Within r2SCAN+rVV10, AgGaGeTe4 in No. 82 is found to have a bulk-to-shear modulus ratio of 1.85, a longitudinal sound velocity vL of 3.16 km s⁻¹, a speed of sound (transverse waves) of 1.77 km s⁻¹, an average sound velocity of 1.97 km s⁻¹, a Debye temperature TD of 187 K and a minimum lattice contribution to the thermal conductivity of 0.38 W m-1 K-1.